With r2SCAN, we obtain for SrAl2ThO6 (P4/mmm) a ΔH_f of -3.54 eV/atom.
With r²SCAN+rVV10, we obtain for TlBiF4 (Immm) a ΔH_f of -2.41 eV/atom.
With PBEsol, we obtain for Pd3In4 (P4/mmm) a ΔH_f of -0.47 eV/atom.
Calculations on Rb2N2O3SeS2 (Pm) with LDA (remark: doubtful: it includes the strain energy of another functional's geometry) yield a ΔH_f of -0.65 eV/atom.